Ba2MgAu [Amm2, No. 38]; r2SCAN meta-GGA; energy above the convex hull: 68 meV/atom; E_coh: 2.69 eV atom⁻¹; total density of states (TDOS) at E_F: 0.75 per eV per atom; unrenormalized Sommerfeld coefficient γ_0: 7.08 mJ/(mol K²); crystal density: 5.34 g/cm^3; E_form (SOC): -0.395 eV atom⁻¹
Ba6Ag3Au [P21/m, No. 11]; r2SCAN meta-GGA; energy above the convex hull: 46 meV/atom; E_coh: 2.71 eV atom⁻¹; total density of states (TDOS) at E_F: 0.67 per eV per atom; unrenormalized Sommerfeld coefficient γ_0: 15.8 mJ/(mol K²); crystal density: 5.22 g/cm^3; E_form (SOC): -0.287 eV atom⁻¹
Ti2MoAl2 [C2/m]; r2SCAN meta-GGA; energy above the convex hull: 85 meV/atom; E_coh: 4.76 eV atom⁻¹; total density of states (TDOS) at E_F: 0.66 per eV per atom; unrenormalized Sommerfeld coefficient γ_0: 7.75 mJ/(mol K²); crystal density: 5.14 g/cm^3
NbZn2In [P4/mmm, No. 123]; r2SCAN meta-GGA; energy above the convex hull: 25 meV/atom; E_coh: 3.09 eV atom⁻¹; total density of states (TDOS) at E_F: 0.23 per eV per atom; unrenormalized Sommerfeld coefficient γ_0: 2.16 mJ/(mol K²); crystal density: 8.43 g/cm^3
Sc6AuBi2 [P-62m, No. 189]; r2SCAN meta-GGA; energy above the convex hull: 29 meV/atom; E_coh: 4.22 eV atom⁻¹; total density of states (TDOS) at E_F: 0.61 per eV per atom; unrenormalized Sommerfeld coefficient γ_0: 13.05 mJ/(mol K²); crystal density: 6.83 g/cm^3; E_form (SOC): -0.644 eV atom⁻¹
LaZnGe [P63/mmc, No. 194]; r2SCAN meta-GGA; energy above the convex hull: 0.0 meV/atom; E_coh: 3.90 eV atom⁻¹; total density of states (TDOS) at E_F: 0.33 per eV per atom; unrenormalized Sommerfeld coefficient γ_0: 2.31 mJ/(mol K²); crystal density: 6.62 g/cm^3
Pd2CuSn [P4/mmm, No. 123]; r2SCAN meta-GGA; energy above the convex hull: 44 meV/atom; E_coh: 4.19 eV atom⁻¹; total density of states (TDOS) at E_F: 0.36 per eV per atom; unrenormalized Sommerfeld coefficient γ_0: 3.44 mJ/(mol K²); crystal density: 10.68 g/cm^3; E_form (SOC): -0.348 eV atom⁻¹; vs measured: Pd2CuSn (cabriite, Pmmm): density 11.1 g/cm³ (directly measured, natural mineral)
BaSr3Mg8 [R3m, No. 160]; r2SCAN meta-GGA; energy above the convex hull: 7 meV/atom; E_coh: 1.86 eV atom⁻¹; total density of states (TDOS) at E_F: 0.82 per eV per atom; unrenormalized Sommerfeld coefficient γ_0: 23.2 mJ/(mol K²); crystal density: 2.56 g/cm^3